With DFT (PBE), we obtain for Sc6ZnAlO2 (Fm-3m) a calculated band gap of 0.00 eV.

Calculations on beta′-AgZn with phonons alone in PBEsol, at 300 K yield an electron mean free path λ (300 K) of 15.6 nm.

With HSE03, we obtain for the (010) face of mohite (Cu2SnS3) (17.1 Å thick layer) a calculated band gap of 0.65 eV.

Calculations on wurtzite BeO (P63mc) with r2SCAN+rVV10 yield a mass density of 3.05 g/cc, an E_compound − E_competing phases of -2988 meV/atom and a cohesive energy of 6.39 eV atom⁻¹. In experiments on it, the density is 3000 kg/m³ (300 K) and the cohesive energy is 281 kcal/mol.

With r2SCAN+rVV10, we obtain for SnBrCl (Pnma) a calculated Kane energy parameter of the lowest vertical band-to-band transition of 0.15 eV.

Calculations on GaAl2NP2 (P3m1) with DFT (PBEsol) yield a Hill shear modulus of 51.81 GPa, an isotropic Young's modulus in the Voigt–Reuss–Hill (VRH) scheme of 133.2 GPa, an elastic stiffness constant C11 of 172.5 GPa, an elastic stiffness constant C12 of 65.06 GPa, an elastic stiffness constant C13 of 56.89 GPa and an elastic stiffness constant C33 of 231.8 GPa.

With r2SCAN+rVV10, we obtain for NaSc4Se5 (R-3m) a mass density of 4.68 g/cc, an E_compound − E_competing phases of 17 meV/atom, a cohesive energy of 4.99 eV atom⁻¹ and an electronic density of states at the Fermi level N(EF) of 0.59 per eV per atom.

Calculations on hcp Zn (P63/mmc) with WC (remark: doubtful) yield a density of states within about 0.2 eV of the Fermi energy of 0.181 states/eV per atom.

With DFT (r2SCAN), we obtain for KMnSe2 (I-4m2) an enthalpy of formation of -0.98 eV atom⁻¹.

With DFT (PBE), we obtain for SiSn (P-6m2) ((0001)-plane biaxial strain: +2.25%, cell clamped out of plane) a calculated band gap of 0.00 eV.

Calculations on Hf2ZrC2N (P-3m1) (constrained to the Hf2TaC2N lattice) with DFT (PBEsol) yield an average distance from each atom to its closest neighbor of 2.238 Å and an average of the 6 shortest interatomic distances from the Zr site of 2.294 Å.

With DFT (PBE), we obtain for Li2CuAl2 (I41/amd) an atomic volume of 16.2 A^3/atom.

Calculations on AgSnSbSe3 (Pmn21) with DFT (r2SCAN) yield a calculated band gap of 1.05 eV.

With DFT (r2SCAN), we obtain for RbBaIrH6 (P4/nmm) a mass density of 4.96 g/cc, an E_compound − E_competing phases of -46 meV/atom and a cohesive energy of 3.29 eV atom⁻¹.

Calculations on plattnerite (PbO2) with DFT (r2SCAN) yield an enthalpy of formation of -0.96 eV atom⁻¹. Experiment gives it a formation enthalpy of -277 kJ/mol, or -0.957 eV/atom (rutile, 298 K).

With r2SCAN+rVV10, we obtain for RaAuBi (P-6m2) an atomic volume of 34.3 A^3/atom.